At the DFT-r2SCAN level, trigonal RbSbTeO$_{6}$ in #149 shows a distance between the nearest tellurium and oxygen atoms of 1.94 Å, a distance between the nearest antimony and oxygen atoms of 2.00 Å and a distance between the nearest rubidium and oxygen atoms of 2.91 Å.

According to r²SCAN+rVV10, tetragonal La$_{4}$IrS$_{3}$ in #139 has a distance between the nearest lanthanum and iridium atoms of 2.79 Å and a distance between the nearest lanthanum and sulfur atoms of 2.92 Å.

At the r²SCAN+U level, Ca2FeO4 in I41/acd shows a distance between the nearest iron and oxygen atoms of 1.88 Å and a distance between the nearest calcium and oxygen atoms of 2.27 Å.

According to DFT-r2SCAN, monoclinic MgHf$_{4}$S$_{8}$ in #12 has a distance between the nearest hafnium and sulfur atoms of 2.50 Å and a distance between the nearest magnesium and sulfur atoms of 2.60 Å.

At the DFT-r2SCAN level, tetragonal LaVNiP$_{2}$ in #119 shows a distance between the nearest nickel and phosphorus atoms of 2.31 Å, a distance between the nearest vanadium and phosphorus atoms of 2.31 Å and a distance between the nearest lanthanum and phosphorus atoms of 3.18 Å.

According to r²SCAN+U, monoclinic Sr$_{6}$Co$_{5}$O$_{15}$ in #5 has a distance between the nearest cobalt and oxygen atoms of 1.83 Å and a distance between the nearest strontium and oxygen atoms of 2.46 Å.

According to DFT-r2SCAN, MoFeCo6 in P4/mmm has a shortest Co–Co distance of 2.49 Å, a distance between the nearest iron and cobalt atoms of 2.49 Å and a distance between the nearest molybdenum and cobalt atoms of 2.52 Å.

According to DFT-r2SCAN, tetragonal ZrCu$_{4}$Al$_{8}$ in #139 has a distance between the nearest copper and aluminum atoms of 2.52 Å and a distance between the nearest zirconium and aluminum atoms of 2.98 Å.

At the DFT-r2SCAN level, BaSeO3 in R3c shows a distance between the nearest selenium and oxygen atoms of 1.72 Å and a distance between the nearest barium and oxygen atoms of 2.74 Å.

At the r²SCAN+rVV10 level, monoclinic K$_{3}$Np$_{2}$PuSe$_{6}$ in #12 shows a distance between the nearest plutonium and selenium atoms of 2.94 Å, a distance between the nearest neptunium and selenium atoms of 2.95 Å and a distance between the nearest potassium and selenium atoms of 3.29 Å.

At the DFT-r2SCAN level, β-sodium aluminum hexahydride in #225 shows a distance between the nearest aluminum and hydrogen atoms of 1.74 Å and a distance between the nearest sodium and hydrogen atoms of 2.11 Å.

At the DFT-r2SCAN level, Ba2InZrO6 in P4/mmm shows a distance between the nearest zirconium and oxygen atoms of 2.07 Å, a distance between the nearest indium and oxygen atoms of 2.11 Å and a distance between the nearest barium and oxygen atoms of 2.94 Å.

At the DFT-r2SCAN level, tetragonal YMg$_{7}$ in #139 shows a shortest Mg–Mg distance of 3.10 Å and a distance between the nearest yttrium and magnesium atoms of 3.25 Å.

At the DFT-r2SCAN level, FeRh2Zn in P4/mmm shows a distance between the nearest iron and rhodium atoms of 2.57 Å and a distance between the nearest rhodium and zinc atoms of 2.60 Å.

According to DFT-r2SCAN, monoclinic ZnMnAl$_{4}$Se$_{8}$ in #5 has a distance between the nearest aluminum and selenium atoms of 2.39 Å, a distance between the nearest zinc and selenium atoms of 2.48 Å and a distance between the nearest manganese and selenium atoms of 2.53 Å.

According to r²SCAN+rVV10, orthorhombic AuAlS$_{2}$ in #72 has a distance between the nearest aluminum and sulfur atoms of 2.28 Å and a distance between the nearest gold and sulfur atoms of 2.34 Å.